DFT results

formula  space group  system  theory  remark  result  experiment
monoclinic SnPb2Br6  C2/m, monoclinic  -  r2SCAN+rVV10  -  frequency of the lowest-lying optic mode at the zone centre 28 cm^-1; maximum phonon frequency ω_max at Γ (with NAC) 157 cm^-1; average frequency of the IR-active modes 40 cm^-1  -
alpha-CsHF2  -  -  DFT (PBEsol)  -  lowest zone-center optical phonon frequency (negative if imaginary) 49.09 cm^-1  -
cubic NiCl  Fm-3m, cubic  -  DFT (PBEsol)  -  mass density 5.475 g/cm³; mean nearest-neighbour (NN) spacing 2.426 Å; unit-cell edge length a 4.852 Å; average nearest-neighbor distance at the 6-coordinate Cl site 2.426 Å  -
orthorhombic NbI4  Cmc2_1, orthorhombic  -  hybrid DFT (HSE06)  -  theoretical lowest direct bandgap 1.01 eV  -
rhombohedral Ba3AsPO8  R3m, rhombohedral  uniaxial strain ∥ [0001]: +3%  PET-OMat-S (machine-learned potential)  -  strain energy per atom 4.204 meV per atom; longitudinal stress in uniaxial tension (+) or compression (−) 2.690 GPa  -
tetragonal InTlTe2  -  temperature: 300, carriers: electrons, doping: 19  phonons at Γ and the response to a field (r2SCAN+rVV10)  -  effective polar-optical-phonon (POP) energy 9 meV  -
hexagonal GaPtZr  P-62m, hexagonal  -  DFT (r2SCAN)  -  ΔE_f -1.07 eV/atom  -
orthorhombic MnLi2GeO4  Pmn2_1, orthorhombic  -  DFT (r2SCAN)  -  net spin moment 0.00 μB per atom  -
tetragonal Cu4Ta5Si4  I4/m, tetragonal  -  DFT (PBE)  -  mass density 11.25 g/cm³; E_coh per atom 6.06 eV/atom; DOS at E_F 0.28 per eV per atom  -
rhombohedral NbTi6Zr  R3m, rhombohedral  -  DFT (r2SCAN)  -  spin polarization of the current (negative for minority spin) 0.0 %; lowest Drude plasma frequency in any crystal direction 3.08 eV; intraband plasma frequency maximised over crystal directions 3.15 eV; ρλ figure of merit 13.2 10⁻¹⁶ Ω m²; resistivity–mean free path product along the most favorable axis 13.1 10⁻¹⁶ Ω m²; ρλ along the worst axis 13.2 10⁻¹⁶ Ω m²  -
cubic Cs2GeCl6  Fm-3m, cubic  -  DFT (PBEsol)  -  G_VRH 6.26 GPa; isotropic Young's modulus in the Voigt–Reuss–Hill (VRH) scheme 15.93 GPa; second-order elastic constant C11 17.99 GPa; second-order elastic constant C12 8.46 GPa; second-order elastic constant C44 7.52 GPa  -
orthorhombic SrCsBr3  Pnma, orthorhombic  -  DFT (r2SCAN)  -  ε_∞ 2.75  -
PtBr2  R-3m  -  r2SCAN+rVV10  -  mass density 7.78 g/cm³; E_coh per atom 3.06 eV/atom  PtBr2 (phase not stated): density 6.652 g/cm³, cohesive energy 2.96 eV per atom (heats of formation)
hexagonal InNbTiC  P-6m2, hexagonal  -  PET-OMat-S (machine-learned potential)  -  B_0 130 GPa  -
tetragonal SnO  -  freestanding sheet, 5 monolayers  DFT-LDA  -  cleavage energy E_cl 0.56 J/m^2  -
tetragonal Sn2KI5  I4/mcm, tetragonal  -  an independent-particle absorption spectrum (r2SCAN+rVV10, shifted to HSE06's gap)  -  birefringence at 589 nm 0.215; refractive index at 589 nm 2.80; theoretical optical absorption edge minus bandgap 0.42 eV  -
3C-AlN  -  -  SevenNet-0 (machine-learned potential)  -  B_0 202 GPa  AlN (P63mc): bulk modulus 201 GPa (ceramic, hot pressed, 1% porosity)
hexagonal ZnBaSi  P6_3/mmc, hexagonal  -  DFT (PBE)  -  ΔE_f -0.40 eV/atom  -
triclinic Mo2O5Cl2  P-1, triclinic  -  r2SCAN+D4  -  E_exf 11.8 meV Å⁻²  -
cubic TaAgPtRu  F-43m, cubic  -  DFT (PBE)  doubtful  DOS near E_F (about ±0.2 eV) 0.200 states/eV per atom  -
trigonal ZrPb3S2  P-3m1, trigonal  -  DFT (r2SCAN)  -  mass density 7.83 g/cm³; energy above the lowest-energy combination of other phases 18 meV per atom; E_coh per atom 4.22 eV/atom; DOS at E_F 0.49 per eV per atom  -
MgZnBr4  P2/m  sheet, 1 layer  PBE+D3(BJ)  -  cleavage energy E_cl 0.21 J/m^2  -
orthorhombic MnKF4  Fdd2, orthorhombic  -  DFT (r2SCAN)  -  mass density 3.30 g/cm³; E_coh per atom 4.21 eV/atom  -
hexagonal Tc2Y  P6_3/mmc, hexagonal  -  DFT (r2SCAN)  -  mass density 8.60 g/cm³; energy above the lowest-energy combination of other phases -135 meV per atom; E_coh per atom 5.72 eV/atom; DOS at E_F 1.14 per eV per atom  -